Computed values

We ran r2SCAN on dilute-limit Cu incorporation in Na2Rb in Fd-3m and found that its copper heat of solution is 1.52 eV, its Cu solution enthalpy at saturation is 1.52 eV, its Cu solute misfit volume ΔV is -73.6 Å³ and its solution enthalpy difference (at saturation minus from the element) is 0.00 eV. We ran r2SCAN on La2C2S in C2/c and found that its volume-specific absorption cross-section σ_abs/V of a small sphere in H₂O (400–700 nm) is 29 μm²/μm³ and its volume-specific absorption cross-section σ_abs/V of a small sphere in H₂O (700–1350 nm) is 11 μm²/μm³. When S_N in Sr5Ge2N6 in C2/c (8f position, fractional coordinates 0.22, 0.07, 0.44, with the compound's decomposition products as reservoirs) is calculated with r²SCAN with HSE06 band edges, the formation energy for EF in the middle of the band gap is 1.81 eV. When Nb2Tl4S11 in P-1 is calculated with r²SCAN+rVV10, the hull distance is 0.0 meV per atom, the cohesive energy per atom is 4.00 eV/atom, the crystallographic density Dx is 5.22 g/cc and the E_form (SOC) is -0.624 eV/atom.